* Zr₂NbSn (P4/mmm, #123): DFT (r2SCAN) Im ε_inter at ħω = 3 eV 18, Im ε_inter at ħω = 5 eV 11
* Y₃RhSi₃ (P1̄, #2), neutral V(Si) defect (next to 3 Rh, 1 Si and 5 Y), simulation box of 28 atoms: DFT (r2SCAN) density of states within about 0.4 eV of the Fermi energy 0.554 states/eV per atom